Calculated properties

When Mg8In (I4/mmm) is calculated with DFT-r2SCAN, the λep⟨(ħω)²⟩ in r²SCAN, including any correction for spin–orbit coupling is 132 meV² and the r2SCAN logarithmically averaged phonon energy ħω_log, with the spin-orbit coupling correction if any is 16.8 meV.